compound	symmetry	method	absolute value of eQV_zz/h at the zinc nucleus [MHz]	max. NQR freq. (Zn) [MHz]
Ti5CuZn2	I4/mmm	r2SCAN	13.3	4.00